{"formula": "amorphous Ni50W38B12", "xc": "r2SCAN", "remark": "a learned potential made the glass", "states at Fermi level [per eV per atom]": 0.73, "bare Sommerfeld coefficient [×10⁻⁴ k_B/K per atom]": 2.0}
{"formula": "C4H5LiO6", "sg": "#4", "xc": "r2SCAN+rVV10", "isochoric heat capacity (50 K) [J/(mol K)]": 34, "isochoric heat capacity (100 K) [J/(mol K)]": 72, "isochoric heat capacity (200 K) [J/(mol K)]": 126, "isochoric heat capacity (298 K) [J/(mol K)]": 173, "isochoric heat capacity (600 K) [J/(mol K)]": 267, "isochoric heat capacity (1000 K) [J/(mol K)]": 325}
{"formula": "TmScRh2Te2", "sg": "#11", "xc": "r2SCAN+rVV10, harmonic, at constant volume", "harmonic heat capacity at 298 K by r2SCAN [J/(mol K)]": 144.0}
{"formula": "LaScSi4", "sg": "#55", "xc": "r2SCAN", "energy above hull [meV/atom]": 87, "cohesive energy [eV/atom]": 4.99, "states at Fermi level [per eV per atom]": 0.34, "unenhanced Sommerfeld coefficient [mJ/(mol K²)]": 4.74, "density [g/cm³]": 4.19}